Simulation summary

compound; symmetry; method; real part of the relative permittivity at 633 nm; imaginary part of the relative permittivity at 633 nm
TaCu2Ge; P4/mmm; r²SCAN; 9.2; 16
Sn4As3; R-3m; r2SCAN+rVV10; -19; 47
Ir3PdSe8; C2/m; r2SCAN+rVV10; 0.94; 12
Ti4NiSi; P4/mcc; r²SCAN; -1.1; 21
Cu2ScY; Amm2; r²SCAN; -9.9; 11
Al2Ta2Hf; P4/mbm; r²SCAN; 6.7; 14
SrIrGe2Si; I4mm; r²SCAN; -10; 16
CaIn2GaSn; Cmcm; r²SCAN; -26; 23